DFT results

PBE predicts that TiBO3 [C2/c] has a lead of parallel spins over the best other order of -24 meV per magnetic atom.
r²SCAN+U predicts that Li₄Fe₅(PO₄)₆ [P1̄] has a lead of parallel spins over the best other order of -13.7 meV per magnetic atom.
r²SCAN+U predicts that TlFeO₂ [Ima2] has a lead of parallel spins over the best other order of -304.1 meV per magnetic atom.
r²SCAN+U predicts that Cs₂CrTiCl₆ [C2/m] (remark: the magnetic order is undecided) has a lead of parallel spins over the best other order of -92 meV per magnetic atom.
r²SCAN+rVV10 gives CuCl₂ [C2/c] a lead of parallel spins over the best other order of -1.9 meV per magnetic atom.
r²SCAN predicts that Cu₂Mn₂SiTe₅ [C2] has a lead of parallel spins over the best other order of -59 meV per magnetic atom.
r²SCAN+rVV10 gives LiMnH₂F₆ [P1̄] (remark: the magnetic order is undecided) a lead of parallel spins over the best other order of 0.0 meV per magnetic atom.
PBE predicts that KMnCrF₆ [F4̄3m] has a lead of parallel spins over the best other order of 13 meV per magnetic atom.
r²SCAN+U predicts that NaMnCl₄ [R3̄] has a lead of parallel spins over the best other order of 18 meV per magnetic atom.
r²SCAN predicts that La₂TiVO₆ [R3̄] has a lead of parallel spins over the best other order of -41 meV per magnetic atom.
r²SCAN+U predicts that MgNiTc2O6 [R3] has a lead of parallel spins over the best other order of -155 meV per magnetic atom.